[r²SCAN+rVV10 with HSE06 band edges] Na3Tm2InSe6 (C2/m), Tm on In's site, in the growth that favours it most (remark: Its formation energy is below zero at every Fermi level, so either the crystal takes up this defect in bulk, or a competing phase that would limit it isn't listed): formation energy E_f of the defect with charge 0 for a Fermi level at the top of the valence band = -0.20 eV
[r²SCAN with HSE06 band edges] B1 Ba1 F1 O3 Zn1 (P-6, #174), Fe(Zn) center, under the most favorable growth conditions for the defect: formation energy E_f of the defect with charge +1 for a Fermi level at the top of the valence band = -2.46 eV, formation energy E_f of the defect with charge 0 for a Fermi level at the top of the valence band = 0.55 eV, formation energy E_f of the defect with charge -1 for a Fermi level at the top of the valence band = 6.07 eV
[r²SCAN with HSE06 band edges] Lu1 Mo1 Na2 O8 P1 (Ibca, #73), V(Lu) center, under the most favorable growth conditions for the defect (remark: further charges may be stable): formation energy E_f of the defect with charge +2 for a Fermi level at the top of the valence band = 2.28 eV, formation energy E_f of the defect with charge +1 for a Fermi level at the top of the valence band = 3.32 eV, formation energy E_f of the defect with charge 0 for a Fermi level at the top of the valence band = 5.54 eV, formation energy E_f of the defect with charge -1 for a Fermi level at the top of the valence band = 7.42 eV, formation energy E_f of the defect with charge -2 for a Fermi level at the top of the valence band = 8.30 eV, formation energy E_f of the defect with charge -3 for a Fermi level at the top of the valence band = 11.34 eV
[r²SCAN with HSE06 band edges] strontium metaborate (SrB2O4) (Pbcn, #60), Sm(Sr) center, under the most favorable growth conditions for the defect: formation energy E_f of the defect with charge +1 for a Fermi level at the top of the valence band = -3.79 eV, formation energy E_f of the defect with charge 0 for a Fermi level at the top of the valence band = 1.72 eV, formation energy E_f of the defect with charge -1 for a Fermi level at the top of the valence band = 7.74 eV
[r²SCAN+rVV10 with HSE06 band edges] strontium indium selenide (SrIn2Se4) (Fddd, #70), In(Sr) center, 16f site at (0.12, 0.37, 0.12), most favorable growth conditions for the defect (remark: further charges may be stable): formation energy E_f of the defect with charge +1 for a Fermi level at the top of the valence band = 0.18 eV, formation energy E_f of the defect with charge 0 for a Fermi level at the top of the valence band = 1.09 eV, formation energy E_f of the defect with charge -1 for a Fermi level at the top of the valence band = 2.37 eV
[r²SCAN with HSE06 band edges] strontium thioaluminate (SrAl2S4) (Fddd, #70), Al(S) center, 32h site at (0.0, 0.25, 0.67), under the most favorable growth conditions for the defect (remark: further charges may be stable): formation energy E_f of the defect with charge +3 for a Fermi level at the top of the valence band = -2.77 eV, formation energy E_f of the defect with charge +2 for a Fermi level at the top of the valence band = -0.82 eV, formation energy E_f of the defect with charge +1 for a Fermi level at the top of the valence band = 1.03 eV, formation energy E_f of the defect with charge 0 for a Fermi level at the top of the valence band = 3.53 eV, formation energy E_f of the defect with charge -1 for a Fermi level at the top of the valence band = 7.26 eV, formation energy E_f of the defect with charge -2 for a Fermi level at the top of the valence band = 10.97 eV
[r²SCAN with HSE06 band edges] 15R-zinc sulphide (R3m, #160), Li(Zn) center, 3a site (0, 0, 0), most favorable growth conditions for the defect (remark: further charges may be stable): formation energy E_f of the defect with charge +1 for a Fermi level at the top of the valence band = 1.42 eV, formation energy E_f of the defect with charge 0 for a Fermi level at the top of the valence band = 1.10 eV, formation energy E_f of the defect with charge -1 for a Fermi level at the top of the valence band = 1.52 eV
[r²SCAN with HSE06 band edges] magnesium germanium nitride (MgGeN2) (I-42d, #122), Mg(Ge) center, μ_i fixed by the host's decomposition phases (remark: further charges may be stable): formation energy E_f of the defect with charge -1 for a Fermi level at the top of the valence band = 5.08 eV, formation energy E_f of the defect with charge -2 for a Fermi level at the top of the valence band = 6.91 eV
[r²SCAN with HSE06 band edges] strontium tin fluoride (SrSnF6) (Fm-3m, #225), F(i) center, under the most favorable growth conditions for the defect: formation energy E_f of the defect with charge 0 for a Fermi level at the top of the valence band = 1.90 eV, formation energy E_f of the defect with charge -1 for a Fermi level at the top of the valence band = 4.83 eV
[r²SCAN with HSE06 band edges] indium aluminum arsenide (InAl3As4) (P-43m, #215), V(As) center, under the most favorable growth conditions for the defect: formation energy E_f of the defect with charge +3 for a Fermi level at the top of the valence band = 1.68 eV, formation energy E_f of the defect with charge +2 for a Fermi level at the top of the valence band = 1.97 eV, formation energy E_f of the defect with charge +1 for a Fermi level at the top of the valence band = 1.96 eV, formation energy E_f of the defect with charge 0 for a Fermi level at the top of the valence band = 3.15 eV, formation energy E_f of the defect with charge -1 for a Fermi level at the top of the valence band = 4.46 eV, formation energy E_f of the defect with charge -2 for a Fermi level at the top of the valence band = 6.22 eV
[r²SCAN with HSE06 band edges] Rh1 S3 Sb1 (Pnma, #62), N(S) center, 4c site at fractional coordinates (0.3, 0.25, 0.21), growth optimized for forming this defect: formation energy E_f of the defect with charge +1 for a Fermi level at the top of the valence band = 3.47 eV, formation energy E_f of the defect with charge 0 for a Fermi level at the top of the valence band = 2.88 eV, formation energy E_f of the defect with charge -1 for a Fermi level at the top of the valence band = 3.19 eV
[r²SCAN with HSE06 band edges] As1 Ge2 P3 Zn2 (C2, #5), As(P) center, 4c site at fractional coordinates (0.25, 0.26, 0.74), growth optimized for forming this defect: formation energy E_f of the defect with charge 0 for a Fermi level at the top of the valence band = 0.04 eV